DFT-r2SCAN run on HoOs3IrP12 [R-3] finished: unit cell volume (hexagonal axes, 51 atoms) = 791.5 Å³, volume per atom = 15.52 Å³
r²SCAN+SOC run on PbGeP2 [I-42d] finished: cell volume = 383.3 Å³, number of atoms in the cell = 16
vdW-DF3-opt1 run on H5NI2 [Imm2] finished: cell volume V (Z = 2) = 299.6 Å³
DFT-r2SCAN run on Na2LiNiH6 [Fm-3m] finished: volume of the conventional unit cell (40 atoms) = 354.2 Å³
rVV10 run on SnGeBi4Te8 [C2/m] finished: unit cell volume = 972.7 Å³, number of formula units Z = 2
DFT-PBEsol run on Ba2IrO4 [I4/mmm] finished: volume of the conventional unit cell (Z = 2) = 210.2 Å³
revTPSS run on Co2VGa [Fm-3m] finished: volume of the conventional unit cell (Z = 4) = 184.0 Å³, volume per atom = 11.50 Å³
DFT-r2SCAN run on HfCuSiAs [P4/nmm] finished: cell volume (8 atoms) = 126.7 Å³
DFT-PBEsol run on scandium titanium tungsten silicide (Sc3TiW6Si8) [P21] finished: unit-cell volume (Z = 2) = 542.9 Å³
MS-B86bl run on thallium lithium manganese hydride (Tl2LiMnH6) [P-3m1] finished: conventional cell volume = 135.6 Å³, number of atoms in the cell = 10
HSE06+D3 run on ZnGa(CN2)N [P-421m] finished: cell volume V = 869.0 Å³, number of atoms in the cell = 72
r²SCANh run on lithium lanthanum arsenide (Li3LaAs2) [P-3m1] finished: cell volume = 115.6 Å³, number of formula units Z = 1